DFT results

[r2SCAN+rVV10] Cr1 Te3 [P-1, triclinic]: conventional cell volume (Z = 4) = 466.7 Å³
[r2SCAN] Rb2UBr6 [Fm-3m]: unit-cell volume (Z = 4) = 1334 Å³
[vdW-DF-cx] TiNi [Pnma]: unit cell volume (8 atoms) = 105.2 Å³
[SevenNet-0 (machine-learned potential)] Al1 Na1 S1 Se1 [R3m, rhombohedral]: unit cell volume (hexagonal axes, 12 atoms) = 238.4 Å³
[r2SCAN] KAgPbF6 [R3]: conventional cell volume (hexagonal axes, Z = 3) = 502.7 Å³
[PET-OMat-S (machine-learned potential)] RuNiAl3 [I4mm]: volume of the conventional unit cell = 133.3 Å³, number of atoms in the cell = 10, volume per atom = 13.33 Å³
[PBE] anti-NiAs-type NbN: volume of the unit cell (4 atoms) = 43.32 Å³
[HSE06] Y3 Zn1 [P4/mmm, tetragonal]: unit cell volume (Z = 1) = 115.0 Å³
[HSE06] Bi4SnTe4 [P-3m1]: conventional cell volume (9 atoms) = 312.6 Å³
[LDA] ScV2 [P6/mmm]: unit cell volume = 46.01 Å³, number of formula units Z = 1
[r2SCAN] Ag2ZnGeSe4 [I-4]: cell volume = 397.0 Å³, number of formula units Z = 2
[PET-OMat-S (machine-learned potential)] Ge2 Nb1 Si2 Ti1 [F222, orthorhombic]: cell volume V = 369.1 Å³, number of atoms in the cell = 24
[optB86b-vdW] Hf1 Te4 [P2₁/m, monoclinic]: unit cell volume = 326.2 Å³, number of atoms in the cell = 10, volume per atom = 32.62 Å³
[HSE06] Cu1 Hf1 In1 Pd1 [F-43m, cubic]: volume of the conventional unit cell (Z = 4) = 269.7 Å³, volume per atom = 16.86 Å³
[r2SCAN+rVV10] ordered MgTe₀.₇₅Se₀.₂₅ [P-4m2, tetragonal]: volume of the unit cell (8 atoms) = 251.1 Å³
[r2SCAN] Bi2 S4 Yb1 [Pnma, orthorhombic]: unit cell volume = 669.2 Å³, number of atoms in the cell = 28
[r2SCAN] ordered Hf₀.₂₅Ti₀.₇₅Si [Pmc2₁, orthorhombic]: unit cell volume (16 atoms) = 245.5 Å³
[r2SCAN+rVV10] KCdCl3 [Pm-3m]: unit-cell volume = 137.6 Å³, number of formula units Z = 1, volume per atom = 27.53 Å³
[HSE06] Ca2 N8 Si5 [Cc, monoclinic]: unit cell volume (Z = 4) = 719.4 Å³
[r2SCAN] CaMgSe2 [R-3m]: cell volume V (hexagonal axes) = 278.6 Å³, number of atoms in the cell = 12
[r2SCAN+rVV10] As1 Ca1 Ge1 [Cmcm, orthorhombic]: unit cell volume (12 atoms) = 300.4 Å³
[r2SCAN] Cu3 Ni1 Pt1 Sc3 [P-62c, hexagonal]: unit cell volume = 262.8 Å³, number of atoms in the cell = 16
[r2SCAN] Ti3In2Se6 [C2/m]: unit cell volume = 528.6 Å³, number of formula units Z = 2
[r2SCAN+rVV10] ordered InAs₀.₇₅P₀.₂₅ [P-43m, cubic]: cell volume V = 219.4 Å³, number of atoms in the cell = 8
[r2SCAN] Hg4 Pb1 Se2 Te3 [I-4m2, tetragonal]: cell volume = 703.6 Å³, number of atoms in the cell = 20
[PET-MAD-S 1.6 (machine-learned potential)] PtSn3P2 [P1]: unit cell volume = 276.4 Å³, number of formula units Z = 2, volume per atom = 23.04 Å³
[MACE-MPA-0 (machine-learned potential)] Br1 H1 O1 Pb1 [P6₃mc, hexagonal]: conventional cell volume = 168.7 Å³, number of atoms in the cell = 8
[MACE-MPA-0 (machine-learned potential)] Ga3 O6 Sc1 [R3, rhombohedral]: conventional cell volume (hexagonal axes) = 324.4 Å³, number of atoms in the cell = 30, volume per atom = 10.81 Å³
[WC] Al1 Ga1 P2 [P-4m2, tetragonal]: unit-cell volume = 246.5 Å³, number of formula units Z = 3
[PET-OMAD-S (machine-learned potential)] rock-salt CaO [Fm-3m, cubic]: cell volume (8 atoms) = 108.3 Å³
[PET-OMat-S (machine-learned potential)] Ag5 Ni1 Sn2 [Pm, monoclinic]: volume of the conventional unit cell (16 atoms) = 293.9 Å³
[PBE+D3(BJ)] Bi4 Se1 Te5 [R3m, rhombohedral]: unit cell volume (hexagonal axes) = 979.8 Å³, number of formula units Z = 3